Simulation summary

Formula, Space group, Method, Result
cubic RuGe, Pm-3m, DFT (PBEsol), unit-cell volume 27.01 Å³; number of atoms in the cell 2
Cu, Fm-3m, PBE+rVV10L, unit-cell volume 47.28 Å³; number of atoms in the cell 4
rhombohedral Sn2WSiO8, R3m, PET-MAD-S 1.6 (machine-learned potential), "unit-cell volume (hexagonal axes, Z = 3) 946.0 Å³"
cubic RuPt, Pm-3m, r2SCAN+rVV10, unit-cell volume (2 atoms) 29.36 Å³; volume per atom 14.68 Å³